Simulation summary

We ran r2SCAN on monoclinic Zn6AuMg2 (C2/m) and found that its field gradient Vzz (Mg) is 1.05 ×10²¹ V/m², its field gradient's asymmetry (Mg) is 0.97, its quadrupole coupling size (Mg) is 5.04 MHz and its highest NQR line (Mg) is 1.34 MHz. We ran r2SCAN on tetragonal SnPd12Mn3 (P4/mmm) and found that its field gradient Vzz (Sn) is -0.44 ×10²¹ V/m² and its field gradient's asymmetry (Sn) is 0.00. When orthorhombic H2SeO3 (P2_12_12_1) is calculated with r²SCAN+rVV10, the field gradient Vzz (Se) is -39.4 ×10²¹ V/m² and the field gradient's asymmetry (Se) is 0.26. We ran r2SCAN on Pt5AlSi (P4/mmm) and found that its field gradient Vzz (Al) is -0.05 ×10²¹ V/m², its field gradient's asymmetry (Al) is 0.00, its quadrupole coupling size (Al) is 0.171 MHz, its highest NQR line (Al) is 0.051 MHz and its field gradient's asymmetry (Si) is 0.00.